First-principles data

InNiSe₂ (space group P-6m2)
functional: MACE-MPA-0 (machine-learned potential)
unit-cell volume: 86.97 Å³
number of atoms in the cell: 4

CoMgTe₃ (space group P2₁/m)
functional: r²SCAN+rVV10
unit cell volume (Z = 8): 979.6 Å³

AlAsB₃N₂P (space group Cm)
functional: DFT (r2SCAN)
cell volume (Z = 2): 236.1 Å³

CdPb₃Sn₂Te₆ (space group Amm2)
functional: HISS
unit cell volume (24 atoms): 783.2 Å³

CuMnO₄V (space group Imma)
functional: DFT (r2SCAN)
cell volume V (28 atoms): 311.4 Å³

As₂Ba₃Sb (space group P-62m)
functional: optB88-vdW
conventional cell volume: 462.8 Å³
number of formula units Z: 2

GePtTi (space group P-6m2)
functional: r²SCAN+rVV10
volume of the unit cell (3 atoms): 45.57 Å³

chalcopyrite AlCuS₂
functional: DFT (r2SCAN)
unit cell volume: 293.8 Å³
number of atoms in the cell: 16

AsZr₂ (space group P4/nmm)
functional: r²SCAN+rVV10
volume of the conventional unit cell: 118.0 Å³
number of formula units Z: 2

AgB₂ (space group P6/mmm)
functional: DFT (PBEsol)
unit cell volume: 30.93 Å³
number of atoms in the cell: 3

KNaSe (space group F-43m)
functional: r²SCAN+D3(BJ)
unit-cell volume (Z = 4): 376.1 Å³
volume per atom: 31.34 Å³

NaNpO₃ (space group Cc)
functional: DFT (r2SCAN)
cell volume V (20 atoms): 286.0 Å³